formula & symmetry & functional & result \\
\hline
tetragonal CuGaHg2Se4 & I-42m & DFT-HSE06 & conventional cell volume (Z = 2) 409.3 Å³ \\
trigonal Ca3Nb2O9Sr & P-3m1 & DFT-PBEsol & unit cell volume 222.8 Å³; number of formula units Z 1 \\
cubic GeNiPt & F-43m & DFT-PBEsol & unit cell volume 178.0 Å³; number of atoms in the cell 12 \\
monoclinic Cd2Te3Zn & Cc & r2SCAN+rVV10 & unit-cell volume 775.7 Å³; number of formula units Z 4 \\
tetragonal AgIr3Ti8 & P4/mmm & DFT-r2SCAN & volume of the unit cell (Z = 1) 189.2 Å³ \\
orthorhombic Ag2AsO8PSr2 & Amm2 & r2SCAN+D3(BJ) & unit-cell volume 404.3 Å³; number of formula units Z 2 \\
Ti2Te & P63/mmc & PET-OMAD-S (machine-learned potential) & unit cell volume (Z = 2) 116.9 Å³; volume per atom 19.49 Å³ \\
Co2B & I4/mcm & SevenNet-0 (machine-learned potential) & volume of the conventional unit cell (Z = 4) 104.2 Å³ \\
Zr3TaCr8 & R3m & DFT-HSE06 & cell volume V (hexagonal axes, Z = 3) 517.1 Å³ \\
trigonal AsIn3P2 & P3m1 & DFT-PBEsol & unit cell volume (6 atoms) 158.0 Å³ \\
orthorhombic lanthanum vanadite & Pnma & r2SCAN+U & cell volume V (Z = 4) 242.8 Å³ \\
trigonal O6PbRu2 & P-31m & DFT-r2SCAN & unit cell volume (9 atoms) 121.7 Å³ \\
tetragonal BaCu2SiTe4 & I-42m & r2SCAN+rVV10 & unit-cell volume (16 atoms) 469.4 Å³ \\
tetragonal Al3Ir2Ta & P4/mmm & DFT-PBEsol & conventional cell volume (Z = 1) 86.24 Å³ \\
orthorhombic Fe2O9Sb2Sc2 & Pbam & r2SCAN+U+rVV10 & unit-cell volume (Z = 2) 426.0 Å³ \\
rhombohedral copper aluminum disulfide & R3m & PET-MAD-S 1.6 (machine-learned potential) & unit cell volume (hexagonal axes, 12 atoms) 197.7 Å³ \\
hexagonal AuGe3La5 & P-62m & DFT-r2SCAN & volume of the unit cell 512.3 Å³; number of atoms in the cell 18; volume per atom 28.46 Å³ \\
MgIn2SiO6 & I4/m & MACE-MPA-0 (machine-learned potential) & volume of the conventional unit cell (Z = 2) 209.4 Å³ \\
monoclinic As2K3S8Sm & C2/c & HSE06+D3 & cell volume 1445 Å³; number of atoms in the cell 56; volume per atom 25.81 Å³ \\
Al3NAs2 & I-4m2 & DFT-PBE & unit cell volume 218.1 Å³; number of atoms in the cell 12; volume per atom 18.17 Å³ \\
Ru4CoIr7 & C2 & DFT-r2SCAN & unit cell volume (24 atoms) 328.0 Å³ \\
orthorhombic PdSi2Ti2 & Immm & PET-OMAD-S (machine-learned potential) & unit cell volume 146.8 Å³; number of formula units Z 2 \\
monoclinic Ba2O8Rh3 & C2/m & DFT-r2SCAN & unit cell volume 383.8 Å³; number of atoms in the cell 26; volume per atom 14.76 Å³ \\
tetragonal tin dioxide & P42/nmc & LC-ωPBE & conventional cell volume (6 atoms) 66.81 Å³; volume per atom 11.14 Å³ \\